Calculations on Mn₄Co₃Ni (P4/mmm, No. 123) with MEAM (force field) yield a unit cell volume (8 atoms) of 91.51 Å³ and a volume per atom of 11.44 Å³.
With GGA-PBEsol, we obtain for Sc3Si6N11 (P4bm) a unit cell volume (40 atoms) of 452.5 Å³.
With PET-OMAD-S (machine-learned potential), we obtain for LiAl2B6 (P6/mmm) a unit cell volume (Z = 1) of 74.62 Å³ and a volume per atom of 8.291 Å³.
Calculations on La₂Mg₃Ga₂ (C2/m, No. 12) with r²SCAN yield a unit cell volume (Z = 2) of 357.3 Å³.